When Zr2Ni3Pt3 (space group Pmmm) is calculated with r2SCAN (remark: metallic, and in good metals electrons carry most of the heat), the bulk over shear modulus is 2.23, the longitudinal sound speed is 5.05 km/s, the transverse sound speed is 2.67 km/s, the mean sound speed is 2.99 km/s, the Debye temperature is 363 K and the minimum lattice thermal conductivity is 0.97 W/(m K).